TASK gives Mg6SeS2Te3 (P31m) (-0.5% biaxial strain in the (0001) plane) (remark: doubtful) a hole effective mass (harmonic mean over directions) of 0.576 m_e. SCAN+rVV10 predicts that NbOI2 (C2/m) (remark: doubtful) has a hole effective mass (harmonic mean over directions) of 1.678 m_e. LAK predicts that PbB2ZrO6 (R-3) has a hole effective mass (harmonic mean over directions) of 2.256 m_e. MS0 predicts that PbCdSnS3 (P3m1) has a hole effective mass (harmonic mean over directions) of 0.478 m_e. LDA predicts that Cs2CaCd2S4 (C2/m) has a hole effective mass (harmonic mean over directions) of 0.685 m_e. PBEsol+D3 predicts that LaAlS3 (R-3c) has a hole effective mass (harmonic mean over directions) of 0.449 m_e. mBEEF predicts that Sr2IrH5 (I4mm) has a hole effective mass (harmonic mean over directions) of 1.030 m_e. r2SCAN gives Al2BiSbO8 (Immm) a hole effective mass (harmonic mean over directions) of 1.319 m_e, a Hill shear modulus of 116.8 GPa, an E_Hill of 296.3 GPa, a VRH Poisson's ratio of 0.268 and a vL (polycrystal) of 7.441 km/s. r2SCAN+D3(BJ) gives C6H5NO3 (P21/m) (at 1 GPa) a hole effective mass (harmonic mean over directions) of 2.206 m_e. BEEF-vdW predicts that Bi2SbGaS6 (R3m) (at 1.5 GPa) has a hole effective mass (harmonic mean over directions) of 0.617 m_e. LDA+U predicts that Zn3In2Se6 (R3) has a hole effective mass (harmonic mean over directions) of 0.325 m_e. r2SCAN predicts that spinel ZnGa2O4 (+0.8% strain applied along the [001] axis) (remark: doubtful) has a hole effective mass (harmonic mean over directions) of 1.598 m_e.